According to optB86b-vdW, HgIBr [Cmc21] has a lattice energy of 96.2 kJ/mol.
At the r2SCAN+D4 level, orthorhombic SeOF2 [Pca2_1] shows a lattice energy of 70.4 kJ/mol.